First-principles data

Task: estimate the DFT (PBE) result for Y2Co2Hg in P4/mbm (remark: another spin order may be lower).
Answer: total magnetic moment 1.29 μB per formula unit

Q: What does r2SCAN+rVV10 give for PtVSbS6 in P-1?
A: The total spin moment per formula unit is 0.00 μB.